Computed values

MnGa<sub>2</sub>MoO<sub>6</sub> (C2/c, monoclinic), at a temperature of 300 K by r²SCAN+U -> lattice thermal conductivity within one 100 nm grain (a) 4.9 W/(m K), lattice thermal conductivity within one 100 nm grain (b) 5.0 W/(m K), lattice thermal conductivity within one 100 nm grain (c) 7.2 W/(m K)
Sr<sub>3</sub>TbRhO<sub>6</sub> (R-3c, rhombohedral), at a temperature of 600 K by DFT-r2SCAN -> lattice thermal conductivity within one 100 nm grain (a) 1.9 W/(m K), lattice thermal conductivity within one 100 nm grain (b) 1.9 W/(m K), lattice thermal conductivity within one 100 nm grain (c) 3.1 W/(m K)
Ba2CaAl2As4 (C2/m), at 300 K by r²SCAN+rVV10 -> lattice thermal conductivity within one 100 nm grain (a) 1.4 W/(m K), lattice thermal conductivity within one 100 nm grain (b) 3.2 W/(m K), lattice thermal conductivity within one 100 nm grain (c) 1.3 W/(m K)
SrPdVO<sub>5</sub> (P-1, triclinic), at a temperature of 300 K by DFT-r2SCAN -> lattice thermal conductivity within one 100 nm grain (a) 2.6 W/(m K), lattice thermal conductivity within one 100 nm grain (b) 2.7 W/(m K), lattice thermal conductivity within one 100 nm grain (c) 4.2 W/(m K)